First-principles data

r²SCAN+rVV10 predicts that BaYbAsBr in R3m has a quadrupole coupling size (As) of 20.6 MHz, a highest NQR line (As) of 10.3 MHz, a field gradient Vzz (Br) of -3.42 ×10²¹ V/m², a field gradient's asymmetry (Br) of 0.00, a quadrupole coupling size (Br) of 25.5 MHz and a highest NQR line (Br) of 12.8 MHz.
r²SCAN+rVV10 predicts that Sr2Pt4Bi3Sb in P-4m2 has a quadrupole coupling size (Sb) of 131 MHz and a highest NQR line (Sb) of 39.3 MHz.